With r²SCAN+rVV10, we obtain for the (10$\bar{1}$4) facet of InGeTe$_2$ in R$\bar{3}$m, #166 (InGeTe$_2$-terminated, with InGeTe$_2$ beneath) an outward relaxation of surface Te atoms relative to the slab center of 0.12 Å, an outward relaxation of surface Ge atoms relative to the slab center of -0.17 Å and an outward relaxation of surface In atoms relative to the slab center of -0.12 Å.
Calculations on Fe$_{Y}$ in Y$_2$TeSe$_2$ in Immm, #71 (in the growth environment that most promotes this defect) with r²SCAN+rVV10 with HSE06 band edges yield an energy of formation for net charge +3 with the electron chemical potential at the VBM of 2.29 eV, an energy of formation for net charge +1 with the electron chemical potential at the VBM of 1.63 eV, an energy of formation for net charge 0 with the electron chemical potential at the VBM of 1.75 eV, an energy of formation for net charge -1 with the electron chemical potential at the VBM of 2.71 eV, an energy of formation for net charge -2 with the electron chemical potential at the VBM of 4.91 eV and an energy of formation for net charge -3 with the electron chemical potential at the VBM of 7.79 eV.